Calculated properties

Crystal & Symmetry & System & Method & Remark & Result \\
\hline
HfN (100) (Fm-3m)/ZnSe (110) (F-43m) interface & - & - & r2SCAN+rVV10 & - & shortest nearest-neighbor distance across the interface 2.74 Å; interface dipole barrier -2.34 eV \\
monoclinic Pd2AuSn4 & C2/m, No. 12 & - & DFT (r2SCAN) & - & ε2 at 3 eV excluding the intraband (Drude) term 11; ε2 at 5 eV excluding the intraband (Drude) term 5.2 \\
tetragonal Ba2IrGaN & P4/mmm, No. 123 & substitutional Cs impurity at the Ba site, 1 out of 12 & HSE12s & - & mean density of states in a window of roughly ±0.4 eV centred on EF 0.522 states/eV per atom \\
orthorhombic BaLaAuTe2Se & Cmcm, No. 63 & p-type carriers & r2SCAN + SOC & The undoped crystal's own electrons and holes change the coefficient by 10 μV/K or more up to 10¹⁸ per cm³ at 900 K, and the second set's often at heavier doping and lower temperature too. Those values hang on the gap, and on giving electrons and holes the same relaxation time. r2SCAN usually makes a gap too narrow. HSE06 gives these bands a gap of 1.31 eV & (PF/τ)_max (300 K, abs(S) ≥ 100 μV/K) 3.3 ×10¹⁰ W/(m K² s) \\
orthorhombic SnBrI & Pnma, No. 62 & under biaxial strain of +1.5% in the (001) plane & GW (G0W0 from HSE06) & - & calculated band gap Eg 3.60 eV \\
cubic ZrRu3C & Pm-3m, No. 221 & - & DFT (r2SCAN) & - & real permittivity ε′ at 633 nm 21; imaginary part of the dielectric function at 633 nm 17 \\
orthorhombic SrGeSe2 & Pmn21, No. 31 & - & r2SCAN+rVV10 & - & E_hull 114 meV per atom; cohesion energy 4.07 eV/atom; theoretical density 4.84 g/cm^3 \\
cubic Y12Ni6Pb & Im-3, No. 204 & - & PBEsol+DMFT at 600 K with a fixed double counting, paramagnetic & - & PM-state E_gap (DMFT) 0.0 eV; DMFT mass renormalization 1.10; linear specific-heat coefficient γ (DMFT, per f.u.) 65.2 mJ/(mol K²); maximum DMFT instantaneous local moment √⟨m_z²⟩ 1.00 μ_B; largest long-lived local moment of the paramagnet along a single axis from dynamical mean-field theory 0.00 μ_B \\
Na3Ba3BiAs2 & P-62m & - & r2SCAN+rVV10 shifted to the HSE06 gap & - & calculated energy difference ΔE (absorption onset minus band gap) 0.17 eV; direct-transition absorption onset at α = 10 × 10⁴ cm⁻¹ 2.08 eV; direct optical absorption coefficient α at λ = 589 nm 10 per μm; ideal PCE at 0.5 μm absorber thickness (direct transitions only) 28.1 % \\
cubic CoSe2 & Pa-3, No. 205 & - & DFT (r2SCAN) & - & DOS(EF) 0.26 per eV per atom \\
spinel CdCr2O4 & - & - & hybrid DFT (HSE06) & - & calculated smallest direct gap 4.04 eV \\
tetragonal MgMn2Au4Al & P4/mmm, No. 123 & - & DFT (r2SCAN) & - & main component Vzz of the EFG tensor at Mg -0.14 ×10²¹ V/m²; EFG asymmetry parameter η at the Mg site 0.00; magnitude of CQ(Mg) 0.675 MHz; highest Mg NQR frequency 0.202 MHz; main component Vzz of the EFG tensor at Al 0.28 ×10²¹ V/m²; EFG asymmetry parameter η at the Al site 0.00 \\
orthorhombic ordered CdSe0.5Te0.5(100) surface & Pmn21, No. 31 & film 8.9 angstroms in thickness & DFT (r2SCAN) & - & surface ionization potential (IP) 5.77 eV \\
ilmenite MgSnO3 & - & - & DFT (r2SCAN) & - & centroid of the Mg-projected phonon DOS 312 cm⁻¹; centroid of the Sn-projected phonon DOS 215 cm⁻¹; centroid of the O-projected phonon DOS 462 cm⁻¹ \\
tetragonal CuHg2BS4 & I-4, No. 82 & substitutional Si impurity at the B site & hybrid DFT (HSE06) & further charges may be stable & charge-state transition level (+1/0) referenced to the VBM 1.25 eV; charge-state transition level (+1/0) under the CBM 0.00 eV \\
CsKAg2Te2 & P-3m1 & temperature: 300, bands: hse06, carriers: holes, doping: 19 & strained cells' stresses (r2SCAN+rVV10) & - & P-wave modulus M as provided to AMSET 50 GPa \\